DFT results

Co2Mn2GeSi [No. 99] by r2SCAN -> unit-cell volume (6 atoms) 79.32 Å³
SrLiPo3 [No. 63] by PBEsol -> cell volume 636.4 Å³, number of atoms in the cell 20
Al3InP4 [No. 121] by GFN1-xTB (tight binding) -> cell volume V 361.7 Å³, number of atoms in the cell 16
NbYO4 [No. 115] by SevenNet-0+D3(BJ) (machine-learned potential) -> volume of the unit cell (Z = 1) 68.34 Å³, volume per atom 11.39 Å³
Ba2Au7Ga [P-4m2] by r2SCAN -> unit-cell volume (Z = 1) 243.0 Å³
Sn2S3Se [No. 156] by PBE+D3(BJ) -> cell volume V 139.0 Å³, number of atoms in the cell 6
MoCsCl4 [No. 63] by r²SCAN+U+rVV10 -> cell volume V (24 atoms) 751.2 Å³, volume per atom 31.30 Å³
YRh2 [P63/mmc] by r2SCAN -> conventional cell volume (12 atoms) 211.2 Å³
Ca2WTiO6 [C2/m] by PET-OMat-S (machine-learned potential) -> cell volume 242.8 Å³, number of formula units Z 2
Ti3ZrN4 [No. 12] by MACE-MPA-0 (machine-learned potential) -> conventional cell volume 164.6 Å³, number of formula units Z 2
AlInAu2Te4 [No. 121] by HSE06 -> cell volume 504.6 Å³, number of formula units Z 2, volume per atom 31.53 Å³
AlAg2 [No. 63] by r2SCAN -> unit cell volume 197.0 Å³, number of atoms in the cell 12, volume per atom 16.42 Å³